Simulation summary

| formula | space group | case | method | result |
|---|---|---|---|---|
| CuAuSbTe | R-3m | - | r²SCAN | resistivity times mean free path along worst axis 18.1 ×10⁻¹⁶ Ω m² |
| LaBO3 | Pnma | (001) surface, ending in O over La, from the bulk band edges | r²SCAN | surface electron affinity 0.14 eV |
| MgRuSi | Pnma | - | r²SCAN | interband ε2 (0.5 eV) 52; interband ε2 (0.75 eV) 42; interband ε2 (1 eV) 31; interband ε2 (1.25 eV) 32; interband ε2 (1.5 eV) 30; interband ε2 (2 eV) 19 |
| K<sub>2</sub>LaSmS<sub>4</sub> | P2/m, monoclinic | - | r2SCAN+rVV10 | formation energy -2.19 eV per atom |
| c-zirconium(IV) nitride | I-43d, cubic | - | r²SCAN | formation energy -1.75 eV per atom |
| HfTiNb<sub>2</sub>C<sub>4</sub> | P2/m, monoclinic | - | r²SCAN | absorption of a small sphere in water (400 to 700 nm) 11 μm²/μm³; absorption of a small sphere in water (700 to 1350 nm) 12 μm²/μm³ |
| CdGeAsSb | Cc, monoclinic | - | GGA-PBEsol | lowest optical phonon at the zone centre (negative if imaginary) 35.26 cm⁻¹ |
| Au<sub>5</sub>Ag | Amm2, orthorhombic | neutral vacant Au site (site 3 of 5), cell size N<sub>atoms</sub> = 36 | GGA-PBEsol | density of states within about 0.4 eV of the Fermi level 0.310 states/eV per atom |